| Formula | Functional | Remark | Hole barrier [eV] |
|---|---|---|---|
| a-ZrO₂–crystalline VC interface, interfacial oxygen 4.5 nm⁻² | r2SCAN with HSE06 band edges | a learned potential made the glass; doubtful | 3.837 |
| crystalline Mo3AlC4 on amorphous ZrO2 with 4.5 O/nm² between them | r2SCAN with HSE06 band edges | a learned potential made the glass; doubtful | 3.925 |